With DFT-r2SCAN, we obtain for the Mössbauer hyperfine parameters of 193Ir in VCrIrSi (F4̄3m) an Ir Mössbauer shift δ (w.r.t. Ir metal) of 0.62 mm/s and a Mössbauer quadrupole splitting of iridium of 0.00 mm/s.
Calculations on the Mössbauer hyperfine parameters of 193Ir in Ir₂Sn₃ (C2/c) with DFT-r2SCAN yield an Ir Mössbauer shift δ (w.r.t. Ir metal) of -0.28 mm/s.
With DFT-r2SCAN, we obtain for the Mössbauer hyperfine parameters of 193Ir in RhIr₂Sn₄ (C2/m) an Ir Mössbauer shift δ (w.r.t. Ir metal) of -0.43 mm/s.
With DFT-r2SCAN, we obtain for the Mössbauer hyperfine parameters of 193Ir in RuIr₂Te₆ (C2/m) an Ir Mössbauer shift δ (w.r.t. Ir metal) of -0.62 mm/s.
With DFT-r2SCAN, we obtain for the Mössbauer hyperfine parameters of 193Ir in Ti₈IrSi₂ (C2/m) an Ir Mössbauer shift δ (w.r.t. Ir metal) of 2.17 mm/s.
Calculations on the Mössbauer hyperfine parameters of 193Ir in La₃IrSi₂ (Pnma) with DFT-r2SCAN yield an Ir Mössbauer shift δ (w.r.t. Ir metal) of 1.24 mm/s.
With DFT-r2SCAN, we obtain for the Mössbauer hyperfine parameters of 193Ir in YbHfIr₂ (P4/mmm) an Ir Mössbauer shift δ (w.r.t. Ir metal) of 1.18 mm/s.
With DFT-r2SCAN, we obtain for the Mössbauer hyperfine parameters of 193Ir in MgIr₃B₂ (P6/mmm) an Ir Mössbauer shift δ (w.r.t. Ir metal) of -0.38 mm/s.
Calculations on the 193Ir Mössbauer spectrum of LaHfNbIr2 (I-4m2) with DFT-r2SCAN yield an Ir Mössbauer shift δ (w.r.t. Ir metal) of 2.63 mm/s.
With DFT-r2SCAN, we obtain for the Mössbauer hyperfine parameters of 193Ir in IrCdTlH₆ (P312) an Ir Mössbauer shift δ (w.r.t. Ir metal) of 0.21 mm/s.
Calculations on the Mössbauer hyperfine parameters of 193Ir in ScRhIrAl (F4̄3m) with DFT-r2SCAN yield an Ir Mössbauer shift δ (w.r.t. Ir metal) of 0.10 mm/s and a Mössbauer quadrupole splitting of iridium of 0.00 mm/s.
Calculations on the Mössbauer hyperfine parameters of 193Ir in PaIrAl₅ (P4/mmm) with DFT-r2SCAN yield an Ir Mössbauer shift δ (w.r.t. Ir metal) of 0.73 mm/s.